Simulation summary

fluorite-type TiH2 by DFT-PBE -> cell volume V 86.49 Å³, number of atoms in the cell 12, volume per atom 7.207 Å³